Within r2SCAN with HSE06 band edges, Cd vacancy in CdZn3O4 [Pmn21] is found to have a number of unpaired electrons in the -1 charge state of 1 and a number of unpaired electrons in the -2 charge state of 0.00.
Sn_{i} diffusion in GaN (gallium mononitride) (+2 charge state) was studied in RPA+ on HSE06's orbitals (remark: this method missed its lab check), where its barrier height for (0 0 1) in-plane migration equals 1.24 eV.
Within r2SCAN with HSE06 band edges, a vanadium substitutional on Zn in ZnGa4As4S [R3m] is found to have a (+1/0) defect level above the top of the valence band of 0.38 eV and a (+1/0) defect level below the bottom of the conduction band of 1.04 eV.
Within DFT (LDA), a P substitutional on S (site 1 of 2) in GaAlS3 [R32] (1 of 24 replaced) is found to have a net spin magnetisation per cell of 1 μB and a max. atomic spin moment ms of 0.537 μB.
Within r2SCAN+rVV10, amorphous 58.9Al2O3·28P2O5·13.1SiO2 (remark: a learned potential made the glass; this method failed its lab check; its conductivities tend to be low) is found to have a vibrational thermal conductivity at 100 K in the Allen–Feldman model of 0.452 W m⁻¹ K⁻¹, a vibrational thermal conductivity at 150 K in the Allen–Feldman model of 0.667 W m⁻¹ K⁻¹, a vibrational thermal conductivity at 200 K in the Allen–Feldman model of 0.826 W m⁻¹ K⁻¹, a vibrational thermal conductivity at 250 K in the Allen–Feldman model of 0.942 W m⁻¹ K⁻¹, a vibrational thermal conductivity at 400 K in the Allen–Feldman model of 1.14 W m⁻¹ K⁻¹ and a vibrational thermal conductivity at 500 K in the Allen–Feldman model of 1.21 W m⁻¹ K⁻¹.
Within DFT-r2SCAN, Sc3Pt3Al8 [C2/m] is found to have an ε′(633 nm) of -0.59 and an absorptive part ε2 of the complex permittivity for 633 nm light of 20.
A Ta-on-Cd antisite in Ba3CdTa2O9 (barium cadmium tantalate) [P-3m1] was studied in r2SCAN with HSE06 band edges (remark: further charges may be stable), where its luminescence band width at room temperature for capture of a hole by the defect with charge +2 equals 0.67 eV.
Within DFT-r2SCAN, Pd4Au5Zn [P4/mmm] is found to have an average atomic basin volume of palladium from Bader analysis of 15.2 Å^3, an average atomic basin volume of gold from Bader analysis of 17.8 Å^3 and an average atomic basin volume of zinc from Bader analysis of 10.8 Å^3.
Within r2SCAN+SOC, CsKSiSe3 [C2/m] is found to have a valence-band spin splitting of 0.00 meV, a k-linear spin-splitting coefficient of the valence band of 0.00 eV Å, a conduction-band spin splitting of 0.00 meV and a conduction-band spin-splitting coefficient α of 0.00 eV Å.
Ba2Ca3Pt2 [C2/m] was studied in DFT-r2SCAN, where its average atomic basin volume of barium from Bader analysis equals 36.2 Å^3, its average atomic basin volume of calcium from Bader analysis equals 23.7 Å^3 and its average atomic basin volume of platinum from Bader analysis equals 47.8 Å^3.
Sr2GaGe [Amm2] was studied in DFT-r2SCAN, where its formation energy per atom equals -0.65 eV atom⁻¹.
layered monoclinic germanium disulphide was studied in TASK, where its calculated band gap equals 3.33 eV. In experiments on GeS2 (amorphous), the optical gap is 3.15 eV.